Simulation summary

GaAlSb$_{2}$ (R3m, No. 160), aluminum on the gallium site, at the allowed chemical potentials that minimize its formation energy by r2SCAN+rVV10 with HSE06 band edges → formation energy at the VBM for charge state 0 0.03 eV
gallium sesquitelluride (I4$_{1}$md, No. 109), temperature: 300 K by r2SCAN+rVV10 → median free path ℓ of the phonons that carry heat 36 nm, median speed of heat-carrying phonons 1.4 km/s, median phonon scattering time for heat-carrying modes 22 ps
MnZrF6 (R-3) by PBEsol+U (remark: doubtful: it relaxed to a cell whose proportions differ from the given one's by over 8%) → K$_{0}$ 29 GPa
CsTmZnSe$_{3}$ (Cmcm, No. 63), cesium on the thulium site by r2SCAN+rVV10 with HSE06 band edges (remark: further charges may be stable; 4f levels left out) → transition level ε(−1/−2) measured from the VBM 1.25 eV, transition level ε(−1/−2) measured down from the CBM 1.82 eV